Task: estimate the r²SCAN+rVV10 and r²SCAN result for CuAl5Te8 (C2).
Answer: largest longitudinal e 0.06 C/m², largest longitudinal d 1.0 pC/N, largest shear d 2.3 pC/N, size of hydrostatic d 0.1 pC/N, largest longitudinal g 11.4 mV m/N and largest thickness coupling k2 0.1 %

Q: What does r²SCAN+rVV10 give for non-crystalline Ta–Ba–Si–O (19.2 at.% Ta, 7.5 at.% Ba, 5.9 at.% Si and 67.4 at.% O) (remark: a learned potential made the glass)?
A: The density is 6.387 g/cm³, the Young's modulus is 75.676 GPa, the mean coordination of the cations is 5.921, the mean bond length is 2.204 Å and the formation energy is -3.139 eV/atom.

Q: What does r²SCAN+rVV10 with HSE06 band edges give for a Nb4O5(201) contact on InGaO3(10-10) (remark: this method failed a lab check: a barrier's change between two metals on one substrate)?
A: The electron barrier is 0.113 eV and the hole barrier is 3.18 eV.

Q: What does r²SCAN+rVV10 with HSE06 band edges give for a Ga vacancy defect (VGa) in Ga2Se5 (C2/m) (under the most favorable growth conditions for the defect) (remark: By its imaginary polar vibration the perfect crystal would distort at 0 K, and these numbers are for the undistorted form)?
A: The formation energy with Fermi level at valence band top (charge -3) is 3.14 eV.

Task: estimate the r²SCAN+rVV10 result for Ba7BiS5 (Cmcm).
Answer: electrons per atom (filled shells, S 3p) 5.5 and band centre from the Fermi level (filled shells, S 3p) -3.51 eV

Q: What does DFT-r2SCAN give for Ba2Nb4O7 (I4/mmm)?
A: The density is 6.14 g/cm³, the energy above competing phases is 417 meV/atom, the cohesive energy is 6.16 eV/atom and the states at Fermi level is 0.34 per eV per atom.

Task: estimate the r²SCAN+U result for Rb2VO(P2O7) (Pnma).
Answer: magnetic moment 0.1 μB/atom

Q: What does DFT-HSE06 give for MoIBr3 (C2/m)?
A: The calculated band gap is 0.3 eV.

Q: What does DFT-r2SCAN give for FePdCu (P21/m)?
A: The magnetisation is 0.99 T and the spin polarisation at Fermi level is -36 %.

Q: What does PET-MAD-S 1.6 (machine-learned potential) give for the (100) facet of CaBe2Ge2-type SrPd2Sb2 (t_film = 13.9 Å)?
A: The surface energy is 0.7 J/m2.

Task: estimate the DFT-r2SCAN result for the (011) facet of Y6Ru2In (Immm) (terminated by a half-occupied layer of In over Y).
Answer: outer atoms move out from slab middle (In) -0.32 Å

Task: estimate the DFT-r2SCAN result for Cu4Au2Al (I4/mmm).
Answer: absorption of a small sphere in water (400 to 700 nm) 25 μm²/μm³ and absorption of a small sphere in water (700 to 1350 nm) 2.8 μm²/μm³

Q: What does DFT-PBEsol give for Nb5Fe (Cmmm)?
A: The lowest optical phonon at the zone centre (negative if imaginary) is 153.7 cm⁻¹.

Task: estimate the DFT-r2SCAN result for C15b Laves phase CaMgNi4.
Answer: largest atomic moment 0.40 μB, magnetisation 0.19 T, size of the spin polarisation at Fermi level 47 % and lead of parallel spins over the best other order 9.4 meV per magnetic atom

Task: estimate the DFT-r2SCAN result for Rb4NaZn3F12 (Im-3m).
Answer: plasma frequency 1.04 eV, rms Fermi velocity 1.32 ×10⁵ m/s, resistivity times mean free path 63.6 ×10⁻¹⁶ Ω m² and spin polarisation of current -100 %

Task: estimate the DFT-r2SCAN result for Ta on ZnTe(110).
Answer: interface energy 0.99 J/m²